Within r²SCAN, trigonal LiCoS₂ (P-3m1) is found to have an E(VB) − E(VB−1) of 0.12 eV. monoclinic C₈H₆FNO (P2₁) was studied in r2SCAN+rVV10, where its E(VB) − E(VB−1) equals 0.00 eV. monoclinic C₄H₁₄ClErO₉ (C2/c) was studied in r2SCAN+rVV10, where its E(VB) − E(VB−1) equals 0.03 eV. Within r2SCAN+rVV10, monoclinic KLiLa₂Br₈ (P2/m) is found to have an E(VB) − E(VB−1) of 0.00 eV. cubic Cs₂ZnFe(CN)₆ (Fm-3m) was studied in r²SCAN, where its E(VB) − E(VB−1) equals 0.00 eV. cubic Cs₂ZnGeCl₆ (Fm-3m) was studied in r2SCAN+rVV10, where its E(VB) − E(VB−1) equals 1.23 eV. Ac2Zr2O7 (Fd-3m) was studied in r²SCAN, where its E(VB) − E(VB−1) equals 0.00 eV. Within r²SCAN, rhombohedral Na₃Ag₃HgCl₈ (R-3m) is found to have an E(VB) − E(VB−1) of 0.00 eV. triclinic MgAuF₅ (P-1) was studied in r²SCAN, where its E(VB) − E(VB−1) equals 0.19 eV. triclinic HgC₃NH₄Br₂ (P-1) was studied in r2SCAN+rVV10, where its E(VB) − E(VB−1) equals 0.11 eV. Within r2SCAN+rVV10, C4H12O14P2Zn (P-1) is found to have an E(VB) − E(VB−1) of 0.19 eV. Within r2SCAN+rVV10, SrAg2GeSe4 (I222) is found to have an E(VB) − E(VB−1) of 1.77 eV.